## In$_3$GaAl$_2$As$_6$ [C222]
r2SCAN meta-GGA results
volumetric mass density: 4.980 g/cm3
mean NN distance: 2.514 angstrom
a-axis lattice constant: 5.876 angstrom
lattice constant b: 17.63 angstrom
c-axis lattice parameter: 5.908 angstrom
average nearest-neighbor distance at the 4-coordinate As site: 2.551 angstrom

## Al$_3$W$_2$V [P4/mmm]
r2SCAN meta-GGA results
volumetric mass density: 9.310 g/cm3
mean NN distance: 2.702 angstrom
a-axis lattice constant: 3.306 angstrom
c-axis lattice parameter: 8.151 angstrom
first-shell ⟨d⟩ at the Al site: 2.839 angstrom

## Pr$_2$W$_3$O$_{12}$ [C2/c]
r2SCAN meta-GGA results
volumetric mass density: 6.74 g/cm3
E$_{compound}$ − E$_{competing}$ phases: -8 meV per atom
experimental value: density = 6870 kg/m³

## SrSbS$_2$F [P4/nmm]
r²SCAN+rVV10 results
volumetric mass density: 4.49 g/cm3

## K$_3$PdHg$_2$ [Immm]
r2SCAN meta-GGA results
volumetric mass density: 4.69 g/cm3
E$_{compound}$ − E$_{competing}$ phases: 131 meV per atom
cohesive energy per atom: 1.36 eV/atom
total DOS at the Fermi energy: 0.48 per eV per atom

## SrAg$_2$Si$_2$ [I4/mmm]
r2SCAN meta-GGA results
volumetric mass density: 5.91 g/cm3
E$_{compound}$ − E$_{competing}$ phases: 9 meV per atom
cohesive energy per atom: 3.68 eV/atom
total DOS at the Fermi energy: 0.28 per eV per atom
experimental value: density = 5.94 g/cm³ (ThCr2Si2 type, X-ray density, X-ray diffraction)

## Ba$_2$Pb$_2$Sb$_2$O [I4/mmm]
r2SCAN meta-GGA results
volumetric mass density: 6.956 g/cm3
mean NN distance: 2.856 angstrom
a-axis lattice constant: 5.112 angstrom
c-axis lattice parameter: 17.33 angstrom
average nearest-neighbor distance at the 2-coordinate Pb site: 2.556 angstrom

## GaSiO$_3$ [P$\bar{3}$1m]
r2SCAN meta-GGA results
volumetric mass density: 4.24 g/cm3
E$_{compound}$ − E$_{competing}$ phases: 59 meV per atom
cohesive energy per atom: 5.67 eV/atom

## FeAs2O6 [P-31m]
r²SCAN+U results
volumetric mass density: 5.47 g/cm3
E$_{compound}$ − E$_{competing}$ phases: -22 meV per atom

## Ru$_3$Ni$_3$GeSi$_2$ [P$\bar{6}$2m]
r2SCAN meta-GGA results
volumetric mass density: 9.239 g/cm3
mean NN distance: 2.327 angstrom
a-axis lattice constant: 5.819 angstrom
c-axis lattice parameter: 3.727 angstrom
average bond length from Ru to its 11 closest atoms: 2.671 angstrom

## Ca$_3$CdO$_4$ [Pm$\bar{3}$m]
r2SCAN meta-GGA results
volumetric mass density: 4.54 g/cm3
E$_{compound}$ − E$_{competing}$ phases: 2 meV per atom
cohesive energy per atom: 5.07 eV/atom

## Sr$_3$Al$_2$Sn$_4$ [C2/m]
r2SCAN meta-GGA results
volumetric mass density: 4.91 g/cm3
E$_{compound}$ − E$_{competing}$ phases: 4 meV per atom
cohesive energy per atom: 3.40 eV/atom
total DOS at the Fermi energy: 0.07 per eV per atom

## half-Heusler TiPdSb
r²SCAN+rVV10 results
volumetric mass density: 7.68 g/cm3
E$_{compound}$ − E$_{competing}$ phases: 82 meV per atom
cohesive energy per atom: 4.61 eV/atom
total DOS at the Fermi energy: 0.75 per eV per atom

## CdTi2O5 [Cmcm]
r2SCAN meta-GGA results
volumetric mass density: 4.81 g/cm3
E$_{compound}$ − E$_{competing}$ phases: 50 meV per atom
cohesive energy per atom: 5.87 eV/atom

## Nb$_3$Fe$_8$Zn [P3m1]
DFT (PBEsol) results
remark: not the ground state
volumetric mass density: 8.997 g/cm3
mean NN distance: 2.438 angstrom
a-axis lattice constant: 4.677 angstrom
c-axis lattice parameter: 7.706 angstrom
first-shell ⟨d⟩ at the Fe site: 2.538 angstrom

## HfAl2Ge [I4/mmm]
DFT (PBEsol) results
volumetric mass density: 7.57 g/cm3
E$_{compound}$ − E$_{competing}$ phases: 12 meV per atom
total DOS at the Fermi energy: 0.40 per eV per atom